Hf3Ge3N8 in R-3m by DD-r²SCANH → calculated band-gap energy 2.7 eV